First-principles data

According to HSE06, Rb3La2SmS6 in No. 12 (remark: 4f levels left out) has a calculated min. direct gap of 3.57 eV.